Calculated properties

[BSE on r²SCAN] Ga2TeS2 (space group Cc): S K-edge linear dichroism = 0.26 Mb, energy of the first S K-edge peak below the conduction band minimum (BSE) = 0.1 eV